DFT results

Within r2SCAN, orthorhombic lutetium tantalum germanide LuTaGe₄ in No. 38 is found to have a heat of formation of -0.33 eV per atom.
Within rVV10, hexagonal Th-Rh compound Th₇Rh₃ in No. 186 is found to have a heat of formation of -0.57 eV per atom. Experiment gives Th7Rh3 (P63mc) a formation enthalpy of -757.3 kJ/mol (hexagonal, 298 K).
Within PBEsol, Pd2AgSn2 in P3m1 is found to have a heat of formation of -0.40 eV per atom.
Within r2SCAN, monoclinic ordered Sr₀.₅Ca₀.₅FeAs₁.₅P₀.₅ in No. 6 is found to have a heat of formation of -0.78 eV per atom.
Within r2SCAN, monoclinic lithium calcium iodide Li₂CaI₄ in No. 12 is found to have a heat of formation of -1.71 eV per atom.
Within r2SCAN, trigonal rubidium magnesium chromium iodide RbMgCrI₆ in No. 149 is found to have a heat of formation of -1.21 eV per atom.
rhombohedral Mg-Pd compound Mg₇Pd in No. 166 was studied in r2SCAN, where its heat of formation equals -0.16 eV per atom.
Within HSE06, tetragonal Hf-Zn compound HfZn in No. 123 is found to have a heat of formation of -0.18 eV per atom.